DFT results

When Hf25.5Lu9.4O65.1 glass is calculated with r2SCAN meta-GGA (remark: a learned potential made the glass), the static dielectric constant is 17.571.
When Si21.7Y13.9O64.3 glass is calculated with r2SCAN meta-GGA (remark: a learned potential made the glass), the static dielectric constant is 8.800.
We ran r2SCAN meta-GGA on In33.9Ge5.1O61 glass (remark: a learned potential made the glass) and found that its static dielectric constant is 14.573.
We ran r2SCAN meta-GGA on GeAsS glass (atomic ratio Ge:As:S = 20:49:31) (remark: a learned potential made the glass) and found that its static dielectric constant is 12.2.
We ran r2SCAN meta-GGA on amorphous Ge18Sb11Si10Te61 (remark: a learned potential made the glass) and found that its static dielectric constant is 24.765.
We ran r2SCAN meta-GGA on Si–Al–O–N glass (33.6 at.% Si, 7.9 at.% Al, 17.6 at.% O and 41 at.% N) (remark: a learned potential made the glass) and found that its static dielectric constant is 8.134.
We ran r2SCAN meta-GGA on Al13.9Hf12.1Ti9.6O64.3 glass (remark: a learned potential made the glass) and found that its static dielectric constant is 17.264.
When Ti27.3Al7.3O65.5 glass is calculated with r2SCAN meta-GGA (remark: a learned potential made the glass), the static dielectric constant is 24.958.